Task: estimate the r²SCAN result for rubidium calcium hafnium nitride (Rb2CaHf11N16) (space group P21/c).
Answer: unit cell volume 910.2 Å³ and number of formula units Z 2

Task: estimate the r²SCAN result for ScAlTaVO8 (space group I-4).
Answer: unit cell volume 243.9 Å³ and number of atoms in the cell 24

Q: What does r²SCAN+rVV10 give for CuGaGeP3 (space group P2221)?
A: The unit cell volume (Z = 8) is 907.7 Å³ and the volume per atom is 18.91 Å³.

Q: What does HSE give for thortveitite-type Sc2Si2O7?
A: The unit cell volume is 252.8 Å³ and the number of formula units Z is 2.

Q: What does PET-OMat-S (machine-learned potential) give for gallium aluminum phosphide (Ga2AlP3) (space group C2)?
A: The unit cell volume is 500.9 Å³ and the number of atoms in the cell is 24.

Q: What does r²SCAN give for Hg2Ge2Sb3As (space group C2)?
A: The unit cell volume is 478.7 Å³ and the number of formula units Z is 2.

Q: What does r²SCAN give for chromium zirconium vanadium nitride (CrZr2VN4) (space group P63/mmc)?
A: The unit cell volume (16 atoms) is 168.5 Å³ and the volume per atom is 10.53 Å³.

Task: estimate the PET-OMat-S (machine-learned potential) result for the V-Mn-Ru compound V2MnRu3 (space group P4/mmm) (remark: not the ground state).
Answer: unit cell volume (6 atoms) 82.12 Å³

Q: What does r²SCAN+U give for Cs2FeO(PO4) (space group P21/m)?
A: The unit cell volume is 351.5 Å³ and the number of formula units Z is 2.

Q: What does PET-OMAD-S (machine-learned potential) give for ScAlIn2 (space group P4/mmm)?
A: The unit cell volume is 81.11 Å³ and the number of atoms in the cell is 4.

Q: What does r²SCAN give for sodium plutonium tin sulfide (Na3Pu2SnS6) (space group C2/m)?
A: The unit cell volume is 567.8 Å³, the number of atoms in the cell is 24 and the volume per atom is 23.66 Å³.

Task: estimate the MACE-MPA-0 (machine-learned potential) result for the Rh-Au compound Rh8Au (space group I4/mmm).
Answer: unit cell volume (Z = 2) 260.6 Å³

Task: estimate the r²SCAN result for lanthanum iridium oxide (La2IrO6) (space group P42/mnm).
Answer: unit cell volume (Z = 2) 277.0 Å³

Q: What does HSE give for BaLa2Ag3 (space group P4/mmm)?
A: The unit cell volume is 181.9 Å³ and the number of atoms in the cell is 6.

Task: estimate the HSE result for Ba2Cu3S5 (space group Cmmm).
Answer: unit cell volume (20 atoms) 485.9 Å³

Q: What does r²SCAN give for the Li-Mg-In compound LiMg2In2 (space group C2/m)?
A: The unit cell volume (10 atoms) is 217.6 Å³.